Calculated properties

| Crystal | Symmetry | Method | Result |
|---|---|---|---|
| K2LiTa6O24P3 | P1 | DFT (r2SCAN) | self-trapped electron level depth 1.09 eV; electron self-trapping energy 0.18 eV |
| VCdCuO4 | Cmcm | DFT (r2SCAN) | self-trapped electron level depth 0.69 eV; electron self-trapping energy 0.27 eV; self-trapping energy of a metal- or metalloid-centered electron polaron 0.27 eV |